Simulation summary

BiTi<sub>8</sub>O<sub>7</sub> [Cmmm] | r²SCAN | net spin moment (with spin-orbit coupling): 0.95 μB per formula unit
Zr<sub>6</sub>PtGa [Pm-3] | r²SCAN | net spin moment (with spin-orbit coupling): 0.77 μB per formula unit
Cs<sub>2</sub>InPu<sub>3</sub>O<sub>12</sub> [R-3m] | r²SCAN | net spin moment (with spin-orbit coupling): 4.77 μB per formula unit
La4AuGa [P21/m] | r²SCAN | net spin moment (with spin-orbit coupling): 0.68 μB per formula unit
La2Sc4Sn3O2 [I4/mmm] | r²SCAN | net spin moment (with spin-orbit coupling): 1.75 μB per formula unit
Zr4PtAu3 [Cm] | r²SCAN | net spin moment (with spin-orbit coupling): 0.28 μB per formula unit
Ta<sub>3</sub>Fe<sub>8</sub>In [P3m1] | r²SCAN | net spin moment (with spin-orbit coupling): 16.21 μB per formula unit
LaU2O6 [P21] | r2SCAN+U | net spin moment (with spin-orbit coupling): 2.83 μB per formula unit